Calculated properties

SrPd2Ag4 (I4/mmm, no. 139) was studied in DFT (r2SCAN), where its hyperbolic window width equals 0.00 eV and its interband ε2 averaged over 800–2500 nm equals 34. Within r²SCAN+U, Mg(VO)2(PO4)2 (C2, no. 5) is found to have an out-of-plane (⊥ ab) electron effective mass m* of 3.0 mₑ, an electron effective mass along b of 20 mₑ and a me*[100] of 34 mₑ. ordered CdS0.2Se0.6Te0.2 (R3m, no. 160) (+1.2% uniaxial strain along [11-20]) was studied in PET-MAD-S 1.6 (machine-learned potential), where its wavenumber of the lowest-lying optical phonon at the Brillouin zone centre (negative if imaginary) equals 23.54 cm^-1. Within DFT (r2SCAN), Ca4Sc3N5 (P-3m1, no. 164) is found to have an average volume per atom of 17 Å³/atom. Within r²SCAN+D3(BJ), a neutral As vacancy in CsAsH (C2/m) (54-atom cell, from the pure elements) is found to have a formation energy E_f of 2.1 eV. Within r²SCAN+rVV10, ordered Mg0.5Cd0.5SnP2 (I-4, no. 82) is found to have an average volume per atom of 25 Å³/atom. CuBeSe2 (I-42d, no. 122) was studied in DFT-PBEsol, where its average volume per atom equals 18 Å³/atom. HfNb3N4 (Pmmm, no. 47) was studied in DFT (LDA), where its formation enthalpy equals -1.6 eV per atom. Within DFT (r2SCAN), Y2CuSn (Amm2, no. 38) is found to have a DOS at EF with SOC of 0.51 per eV per atom. Within DFT (r2SCAN), Ru2Si (Pnma, no. 62) is found to have a root mean square displacement (RMSD) of Ru along the crystallographic a axis at 298 K of 0.059 Å, a root-mean-square displacement of ruthenium atoms along b at 298 K of 0.059 Å, a 298 K rms displacement ⟨u_c²⟩^(1/2) of ruthenium atoms of 0.058 Å, a root mean square displacement (RMSD) of Si along the crystallographic a axis at 298 K of 0.082 Å, a root-mean-square displacement of silicon atoms along b at 298 K of 0.065 Å and a 298 K rms displacement ⟨u_c²⟩^(1/2) of silicon atoms of 0.072 Å. Within optPBE-vdW, WNi3 (P63/mmc, no. 194) is found to have an electronic DOS in a window of about ±0.2 eV centered on the Fermi energy of 1.026 states/eV per atom and an energy relative to the I4/mmm phase of 44.59 meV/atom. Within GW (G₀W₀@HSE06), CaS2C2O6F6 (R-3) (-1.2% biaxial strain in the (0001) plane) is found to have a calculated min. direct gap of 10.94 eV.